First-principles data

Calculations on CuAg2Pt [No. 65] (constrained to the PtPd2Cu lattice) with DFT (LDA) yield a density of states N(E) averaged over approximately E_F ± 0.2 eV of 0.335 states/eV per atom and an average v_F of 7.921 10⁵ m/s. With hybrid DFT (HSE06), we obtain for CuGaW2O6 [R3] (+1.6% biaxial strain in the (0001) plane) a density of states N(E) averaged over approximately E_F ± 0.2 eV of 0.405 states/eV per atom, a strain energy of 4.923 meV/atom and a mean in-plane stress σ_∥ (positive = tensile) of 4.516 GPa. Calculations on SnPd2SrP [No. 107] with vdW-DF3-opt1 yield a density of states N(E) averaged over approximately E_F ± 0.2 eV of 0.460 states/eV per atom. Calculations on CuRhYSi2 [No. 119] with MS2 yield a density of states N(E) averaged over approximately E_F ± 0.2 eV of 0.581 states/eV per atom.